Simulation summary

Q: What does r2SCAN give for Pr5NiPb3 [P6_3/mcm, No. 193]?
A: The unit cell volume (Z = 2) is 552.4 Å³.

Task: estimate the r2SCAN result for Ca7Pb6La2Ge6Si3O34 [P-6, No. 174].
Answer: volume of the conventional unit cell 891.5 Å³ and number of atoms in the cell 58

Task: estimate the r2SCAN result for Zr4Co3RuSi4 [P-1].
Answer: cell volume V (12 atoms) 180.5 Å³ and volume per atom 15.04 Å³

Task: estimate the r2SCAN result for Rb2SBr6 [Fm-3m].
Answer: unit cell volume 1153 Å³ and number of formula units Z 4

Q: What does LDA give for InGaAl2Sb4 [Cm, No. 8]?
A: The unit cell volume is 477.7 Å³ and the number of atoms in the cell is 16.

Task: estimate the r2SCAN+rVV10 result for K2U2PuS6 [C2/m, No. 12].
Answer: unit cell volume 639.5 Å³ and number of atoms in the cell 22

Task: estimate the MACE-MPA-0 (machine-learned potential) result for Ca3N2 [C2/m, No. 12].
Answer: cell volume (Z = 6) 522.5 Å³ and volume per atom 17.42 Å³

Q: What does r2SCAN give for Y2Pd2Al [P4/mbm, No. 127]?
A: The cell volume V is 211.2 Å³, the number of formula units Z is 2 and the volume per atom is 21.12 Å³.

Task: estimate the HSEsol result for BaAgSF [P4/nmm, No. 129].
Answer: cell volume V (8 atoms) 162.5 Å³

Q: What does MACE-MPA-0 (machine-learned potential) give for In2GaAlSb4 [P-4m2, No. 115]?
A: The unit cell volume is 262.6 Å³, the number of formula units Z is 1 and the volume per atom is 32.83 Å³.

Q: What does r2SCAN+U give for zircon-type TbCrO4?
A: The volume of the conventional unit cell is 318.7 Å³ and the number of formula units Z is 4.

Q: What does MACE-MPA-0 (machine-learned potential) give for Nb3CN2 [P-3m1, No. 164]?
A: The volume of the unit cell is 66.85 Å³ and the number of formula units Z is 1.

Task: estimate the HSE06 result for RbNbO3 [R3m, No. 160].
Answer: volume of the conventional unit cell (hexagonal axes) 205.7 Å³ and number of atoms in the cell 15

Q: What does r2SCAN give for VFeSb [F-43m, No. 216]?
A: The volume of the unit cell is 191.3 Å³, the number of formula units Z is 4 and the volume per atom is 15.94 Å³.

Q: What does PBEsol give for Ta4Re3Ir [Pmmm, No. 47]?
A: The conventional cell volume is 127.4 Å³, the number of formula units Z is 1 and the volume per atom is 15.93 Å³.

Q: What does r2SCAN give for Ge3SiO8 [Immm, No. 71]?
A: The unit cell volume is 215.0 Å³ and the number of formula units Z is 2.

Q: What does r2SCAN give for LiReO4 [P4_2/mnm, No. 136]?
A: The unit cell volume (Z = 4) is 621.8 Å³ and the volume per atom is 25.91 Å³.

Task: estimate the r2SCAN result for Pd [Fm-3m].
Answer: unit cell volume (4 atoms) 60.21 Å³

Q: What does PET-OMat-S (machine-learned potential) give for Si3CGe2 [P3m1, No. 156]?
A: The unit cell volume is 106.4 Å³ and the number of atoms in the cell is 6.

Q: What does PBEsol give for Ag3In [Fmmm, No. 69]?
A: The cell volume V is 566.8 Å³ and the number of atoms in the cell is 32.

Task: estimate the PBEsol result for beta-RbCO2.
Answer: unit cell volume (Z = 4) 254.4 Å³

Task: estimate the PBEsol result for Pt6GeSi2 [P-6, No. 174].
Answer: cell volume (9 atoms) 131.7 Å³ and volume per atom 14.63 Å³

Task: estimate the MACE-MPA-0+D3(BJ) (machine-learned potential) result for La2Hf2O7 [C2/m].
Answer: unit cell volume 396.0 Å³, number of atoms in the cell 22 and volume per atom 18.00 Å³

Task: estimate the MS0 result for CuAu2In [P4/mmm, No. 123].
Answer: unit cell volume (4 atoms) 65.51 Å³ and volume per atom 16.38 Å³